With HSE06, we obtain for Li on Mg's site in Mg2NbN3 (C2/c) an acceptor level (0/-1) above E_v of 0.02 eV and an acceptor level (0/-1) below E_c of 2.29 eV. With HSE06, we obtain for F at the O position in Na2Sb4O7 (C2/c, #15) (8f lattice site located at 0.14, 0.14, 0.49) a transition level (+1/-1) above E_v of 2.97 eV and a transition level (+1/-1) below E_c of 1.07 eV. Calculations on interstitial H in Sr2ScSbO6 (P21/c) with HSE06 yield a transition level (+1/-1) above E_v of 4.35 eV and a transition level (+1/-1) below E_c of 1.35 eV. With HSE06, we obtain for antisite W on the Lu sublattice in lutetium tungsten oxide (Lu6WO12) (R-3, #148) (remark: further charges may be stable) a triple donor level (+3/+2) above E_v of 2.83 eV and a triple donor level (+3/+2) below E_c of 1.49 eV. Calculations on a native O interstitial in alpha-V2O5 with HSE06 (remark: further charges may be stable) yield a transition level (0/-2) above E_v of 2.80 eV and a transition level (0/-2) below E_c of 0.46 eV. With HSE06, we obtain for As on Si's site next to interstitial H in zinc-blende SiGe (F-43m) (an ordered alloy) (remark: As_Si–H_i(0) can rearrange into a lower defect; As_Si–H_i can rearrange into a lower defect) a transition level (+2/0) above E_v of 0.07 eV and a transition level (+2/0) below E_c of 1.03 eV. With HSE06, we obtain for interstitial H in MgS (F-43m) a transition level (+1/-1) above E_v of 2.58 eV and a transition level (+1/-1) below E_c of 1.94 eV. With r2SCAN with HSE06 band edges, we obtain for Y on Ba's site in BaTi2F10 (C2/c) (remark: further charges may be stable) a donor level (+1/0) above E_v of 4.44 eV and a donor level (+1/0) below E_c of 1.76 eV. With r2SCAN+rVV10 with HSE06 band edges, we obtain for W at the Ta position in thallium copper tantalum sulfide (Tl3Cu3Ta2S8) (C2, #5) a donor level (+1/0) above E_v of 1.69 eV and a donor level (+1/0) below E_c of 0.93 eV. Calculations on H in an interstitial position in alpha-GaGeTe with HSE06 yield a transition level (+1/-1) above E_v of 0.28 eV and a transition level (+1/-1) below E_c of 0.61 eV. With r2SCAN+rVV10 with HSE06 band edges, we obtain for Fe at the Cd position in mercury cadmium telluride (HgCd3Te4) (I-42m, #121) (site 2b, x/a = 0, y/b = 0, z/c = 0.5) a donor level (+1/0) above E_v of 0.34 eV and a donor level (+1/0) below E_c of 0.81 eV. Calculations on a missing O atom next to a missing Be atom in bromellite (BeO) with HSE06 yield a double donor level (+2/+1) above E_v of 0.69 eV, a double donor level (+2/+1) below E_c of 8.89 eV, a donor level (+1/0) above E_v of 1.33 eV, a donor level (+1/0) below E_c of 8.25 eV, an acceptor level (0/-1) above E_v of 5.53 eV and an acceptor level (0/-1) below E_c of 4.05 eV. With HSE06, we obtain for Fe at the Y position in yttrium bismuth oxide (YBiO3) (R3c, #161) (remark: further charges may be stable) a double acceptor level (-1/-2) above E_v of 3.75 eV, a double acceptor level (-1/-2) below E_c of 0.55 eV, a triple acceptor level (-2/-3) above E_v of 3.90 eV and a triple acceptor level (-2/-3) below E_c of 0.40 eV. With r2SCAN+rVV10 with HSE06 band edges, we obtain for F at the Te position in calcium aluminum telluride (CaAl2Te4) (P4/nbm, #125) a donor level (+1/0) above E_v of 1.64 eV, a donor level (+1/0) below E_c of 0.34 eV, an acceptor level (0/-1) above E_v of 1.78 eV and an acceptor level (0/-1) below E_c of 0.20 eV. Calculations on Mo at the In position next to C at the O position in c-In2O3 with HSE06 (remark: a level of C_O–Mo_In may be missing; at or just beyond a band edge in HSE06) yield a donor level (+1/0) above E_v of 2.88 eV and a donor level (+1/0) below E_c of -0.28 eV. Calculations on interstitial Fe in 2H-WS2 (P63/mmc) with HSE06 yield a donor level (+1/0) above E_v of 1.42 eV and a donor level (+1/0) below E_c of 0.16 eV. With r2SCAN+rVV10 with HSE06 band edges, we obtain for antisite Bi on the In sublattice in bismuth indium sulfide (BiInS3) (Pnma, #62) (remark: further charges may be stable) a double donor level (+2/+1) above E_v of 0.35 eV, a double donor level (+2/+1) below E_c of 1.82 eV, a donor level (+1/0) above E_v of 0.59 eV and a donor level (+1/0) below E_c of 1.58 eV. Calculations on interstitial H in orthorhombic-I HfO2 (Pbca) with r2SCAN with HSE06 band edges yield a transition level (+1/-1) above E_v of 4.18 eV and a transition level (+1/-1) below E_c of 1.79 eV. Calculations on a native vanadium interstitial in tetragonal scheelite BiVO4 with HSE06 yield a transition level (+5/+4) above E_v of 1.17 eV, a transition level (+5/+4) below E_c of 2.12 eV, a transition level (+4/+3) above E_v of 1.25 eV, a transition level (+4/+3) below E_c of 2.04 eV, a triple donor level (+3/+2) above E_v of 1.91 eV and a triple donor level (+3/+2) below E_c of 1.38 eV. Calculations on interstitial H in NaCdAs (Pnma) with r2SCAN with HSE06 band edges yield a donor level (+1/0) above E_v of 0.23 eV and a donor level (+1/0) below E_c of 0.00 eV. Calculations on F in an interstitial position next to F in an interstitial position in monoclinic ZrO2 with HSE06 (remark: the host may rearrange around F_i–F_i(0)) yield a transition level (0/-2) above E_v of 2.21 eV and a transition level (0/-2) below E_c of 3.00 eV. Calculations on Bi on Si's site in amorphous Si4O5N2 (mean over sites) with HSE06 (remark: this method failed its lab check in oxides; a learned potential made the glass; HSE06 spreads holes too much in silica) yield a donor level (+1/0) above E_v of 0.71 eV, a donor level (+1/0) below E_c of 4.74 eV, an acceptor level (0/-1) above E_v of 1.55 eV, an acceptor level (0/-1) below E_c of 3.91 eV, a double acceptor level (-1/-2) above E_v of 4.97 eV and a double acceptor level (-1/-2) below E_c of 0.49 eV. With DD-RSH-CAM, we obtain for I on Se's site in Ag2PSe3 (P212121) (site 4a at 0.21 0.88 0.74) a donor level (+1/0) above E_v of 1.00 eV, a donor level (+1/0) below E_c of 1.17 eV, an acceptor level (0/-1) above E_v of 1.17 eV and an acceptor level (0/-1) below E_c of 1.00 eV. With r²SCAN, we obtain for a missing O atom next to a missing O atom in cubic Y2O3 (Ia-3, #206) (remark: at or just beyond a band edge in HSE06) a transition level (-1/-3) above E_v of 4.89 eV. With PBE0, we obtain for O at the N position next to O at the N position in w-AlN a transition level (+2/0) above E_v of 4.64 eV and a transition level (0/-2) above E_v of 5.84 eV. Calculations on a missing S atom in W2SeS3 (Pm, #6) (site 1b, x/a = 0.33, y/b = 0.5, z/c = 0.24) with r2SCAN+rVV10 with HSE06 band edges yield an acceptor level (0/-1) above E_v of 1.02 eV and an acceptor level (0/-1) below E_c of 0.52 eV. Calculations on Mo at the Sn position in rutile SnO2 with r2SCAN with HSE06 band edges (remark: further charges may be stable) yield a double donor level (+2/+1) above E_v of 1.43 eV and a double donor level (+2/+1) below E_c of 1.41 eV. With r2SCAN+rVV10 with HSE06 band edges, we obtain for a missing Ag atom in silver magnesium indium selenide (AgMg2InSe4) (Cm, #8) an acceptor level (0/-1) above E_v of 0.12 eV and an acceptor level (0/-1) below E_c of 1.04 eV. With r2SCAN with HSE06 band edges, we obtain for Al on Hf's site in CeHf3O8 (P1) (site 1a at 0.48 0.51 0.95) a transition level (+3/-1) above E_v of 1.00 eV and a transition level (+3/-1) below E_c of 2.65 eV. Calculations on Ni on Ta's site in SnTa2O6 (C2/c) with r2SCAN with HSE06 band edges yield a triple acceptor level (-2/-3) above E_v of 0.42 eV and a triple acceptor level (-2/-3) below E_c of 2.62 eV. With HSE06, we obtain for a missing O atom in francium zirconium tungsten oxide (Fr2ZrW3O12) (C2, #5) (multiplicity 4, Wyckoff letter c, fractional position 0.13, 0.69, 0.69) (remark: further charges may be stable) a double donor level (+2/+1) above E_v of 3.62 eV, a double donor level (+2/+1) below E_c of 0.76 eV, a donor level (+1/0) above E_v of 3.81 eV and a donor level (+1/0) below E_c of 0.57 eV. With DD-RSH-CAM, we obtain for In on Cd's site in CdZnTe2 (P-4m2) a transition level (+1/-1) above E_v of 2.03 eV and a transition level (+1/-1) below E_c of 0.22 eV.